DFT results

r2SCAN+rVV10 predicts that NbV$_2$S$_6$ (C2/m) has a cell volume (Z = 2) of 341.8 Å³.
r²SCAN predicts that Mg$_3$ZrIr$_4$ (Im$\bar{3}$m) has a unit cell volume of 247.8 Å³ and a number of atoms in the cell of 16.
GGA-PBE gives LaPdSn (P$\bar{6}$2m) a unit cell volume of 219.1 Å³ and a number of formula units Z of 3.
r2SCAN+rVV10 predicts that Ac2SnI2 (R-3m) has a unit cell volume (hexagonal axes) of 660.5 Å³ and a number of formula units Z of 3.
PET-OMat-S (machine-learned potential) predicts that Cr$_2$Rh (Fd$\bar{3}$m) has a cell volume V of 297.7 Å³ and a number of formula units Z of 8.
r²SCAN gives fcc Sr a unit cell volume of 228.8 Å³ and a number of atoms in the cell of 4.
GGA-PBEsol gives Ga5SbN4As2 (P3m1) a cell volume (12 atoms) of 181.5 Å³.
LDA predicts that wurtzite ZnO (P63mc) has a cell volume V of 45.45 Å³ and a number of formula units Z of 2.
PET-OMat-S (machine-learned potential) gives PtFe (Pm$\bar{3}$m) (remark: not the ground state) a unit cell volume (2 atoms) of 28.39 Å³ and a volume per atom of 14.20 Å³.
r2SCAN+U predicts that doubly ordered perovskite NaYNiWO$_6$ has a unit-cell volume of 226.6 Å³ and a number of formula units Z of 2.
r²SCAN gives Sr$_2$Pt$_2$Al (P2$_1$/c) a cell volume of 477.8 Å³, a number of formula units Z of 4 and a volume per atom of 23.89 Å³.
BLYP gives ZrSi2O6 (C222) a volume of the conventional unit cell (18 atoms) of 319.6 Å³.
r2SCAN+rVV10 predicts that LaBiO$_3$ (C2/c) has a unit-cell volume of 749.2 Å³ and a number of formula units Z of 8.
r²SCAN gives CaPt (P6$_3$/mmc) a unit cell volume of 96.28 Å³ and a number of atoms in the cell of 4.
HSE gives Na$_3$TaS$_4$ (I$\bar{4}$2m) a volume of the conventional unit cell (16 atoms) of 455.0 Å³.
r2SCAN+rVV10 gives Si2Te3 (P-31m) a conventional cell volume (10 atoms) of 283.3 Å³.
PET-OMat-S (machine-learned potential) gives Rb$_2$TlLuCl$_6$ (P4/mmm) a unit cell volume of 367.2 Å³, a number of atoms in the cell of 10 and a volume per atom of 36.72 Å³.
r2SCAN+rVV10 gives Ca$_3$AgBi$_2$ (Pnma) a cell volume (Z = 4) of 719.8 Å³.
r2SCAN+rVV10 predicts that YScO$_2$ (R$\bar{3}$m) has a cell volume (hexagonal axes, Z = 3) of 199.0 Å³ and a volume per atom of 16.58 Å³.
r²SCAN gives Er3Pt2 (C2/m) a cell volume V of 472.0 Å³ and a number of atoms in the cell of 20.
PET-OMAD-S (machine-learned potential) gives InAl$_3$P$_2$As$_2$ (Pmm2) a volume of the conventional unit cell of 182.4 Å³ and a number of formula units Z of 1.
r²SCAN gives Ba$_8$LaYN$_{10}$ (P4) a unit cell volume of 422.8 Å³ and a number of formula units Z of 1.
PET-OMat-S (machine-learned potential) gives Ti$_2$MoSn (P4/mmm) a unit cell volume (Z = 1) of 69.68 Å³ and a volume per atom of 17.42 Å³.
rev-vdW-DF2 predicts that SnC (P6$_3$/mmc) has a volume of the conventional unit cell of 83.00 Å³ and a number of formula units Z of 2.
MACE-MPA-0 (machine-learned potential) predicts that Ti$_3$Ta$_2$Ru$_4$Cu (P4mm) has a cell volume V of 150.5 Å³, a number of atoms in the cell of 10 and a volume per atom of 15.05 Å³.
PET-OMAD-S (machine-learned potential) predicts that Mn (Fm$\bar{3}$m) has a conventional cell volume of 41.47 Å³ and a number of atoms in the cell of 4.
r²SCAN gives Y3Ni3Zn (Cmcm) a conventional cell volume (28 atoms) of 526.1 Å³.
r2SCAN+D3(BJ) predicts that MgGeO3 (P21/m) has a conventional cell volume (10 atoms) of 118.8 Å³.
r2SCAN+SOC gives SrNb2Cu2 (I4/mmm) a volume of the unit cell of 200.1 Å³ and a number of formula units Z of 2.
r²SCAN gives RuRhSi2 (P21) a volume of the conventional unit cell (Z = 2) of 103.9 Å³.
r2SCAN+rVV10 predicts that cubic K2TeCl6 (Fm-3m) has a unit cell volume (36 atoms) of 1010 Å³.
PET-MAD-S 1.6 (machine-learned potential) predicts that Mg$_2$GeO$_4$ (I$\bar{4}$2d) has a unit cell volume (28 atoms) of 338.8 Å³ and a volume per atom of 12.10 Å³.